Calculated properties

Formula  Functional  Hafnium 5d density of states at the Fermi energy per eV per hafnium atom  tin 5s density of states at the Fermi energy per eV per tin atom  tin 5p density of states at the Fermi energy per eV per tin atom  Nitrogen 2p density of states at the Fermi energy per eV per nitrogen atom
MAX-phase Hf2SnN  r²SCAN  0.55  0.040  0.18  0.10